First-principles data

crystal  space group  theory  average net Bader charge per Ti atom [e]  average net Bader charge per Rh atom [e]  average net Bader charge per Zn atom [e]
Ti$_{3}$Rh$_{2}$Zn$_{3}$  P$\bar{6}$2m  r2SCAN  1.39  -1.57  -0.34